Formula, Symmetry, System, measured, Functional, Remark, Result
MgAl3O, Pm-3m, -, -, PBEsol, -, min. optical phonon freq. at Γ (imag. as negative) -299.1 cm⁻¹
Cd5OS4, I-4m2, -, -, r2SCAN, -, min. optical phonon freq. at Γ (imag. as negative) 38.04 cm⁻¹
O, P42/mnm, at 1.5 GPa, -, HSE06+D3, doubtful: two programs disagree under rVV10, min. optical phonon freq. at Γ (imag. as negative) 15.56 cm⁻¹
AgNCO, P21/m, +1% biaxial strain in the (001) plane, -, r2SCAN+D3(BJ), -, min. optical phonon freq. at Γ (imag. as negative) 32.58 cm⁻¹
LaSF, P4/nmm, +1% biaxial strain in the (001) plane, "unstrained LaSF (tetragonal, PbFCl type, P4/nmm): refractive index 2.06 (least principal value, immersion)", PBEsol, -, min. optical phonon freq. at Γ (imag. as negative) 89.33 cm⁻¹; average ε∞ 5.778; static refractive index n(0) averaged over directions 2.404
Ir2CuZn, P4mm, -, -, vdW-DF2, -, min. optical phonon freq. at Γ (imag. as negative) 81.19 cm⁻¹
Y2Se3, C2/m, "+3% biaxial strain in the (001) plane, other dimensions held", -, PBEsol, -, min. optical phonon freq. at Γ (imag. as negative) 69.51 cm⁻¹
AgCd2AlTe4, I-42m, at 4.5 GPa, -, PBEsol, -, min. optical phonon freq. at Γ (imag. as negative) 13.45 cm⁻¹
Br, R-3m, -, -, PET-MAD-S 1.6+D3(BJ) (machine-learned potential), -, min. optical phonon freq. at Γ (imag. as negative) -27.37 cm⁻¹
BaVSbO6, P312, -, -, r2SCAN, doubtful: two programs disagree under PBEsol, min. optical phonon freq. at Γ (imag. as negative) 43.08 cm⁻¹
InScO3, Imma, -, -, optB88-vdW, -, min. optical phonon freq. at Γ (imag. as negative) -37.56 cm⁻¹
PtAu4, I4/m, +0.75% biaxial strain in the (100) plane, -, EAM (force field), -, min. optical phonon freq. at Γ (imag. as negative) 63.12 cm⁻¹
Mg2Sc2MoWO8, C2/m, -, -, PET-OMat-S (machine-learned potential), not the ground state; doubtful: it relaxed to a cell whose proportions differ from the given one's by over 8%, min. optical phonon freq. at Γ (imag. as negative) 115.4 cm⁻¹
SnGeBi2Se5, R3m, -, -, rVV10, -, min. optical phonon freq. at Γ (imag. as negative) 22.33 cm⁻¹
SnTi2Te6, C2/m, -, -, r2SCAN+rVV10, -, min. optical phonon freq. at Γ (imag. as negative) 39.77 cm⁻¹
HfVCS, P-6m2, -, -, PBEsol, -, "min. optical phonon freq. at Γ (imag. as negative) 92.26 cm⁻¹; ρab (phonon-limited, 300 K) 40.93 micro-ohm cm; c-axis resistivity due to electron-phonon scattering at 300 K 77.76 micro-ohm cm; total EPC strength λ 0.656; electron MFP at 300 K 2.841 nm"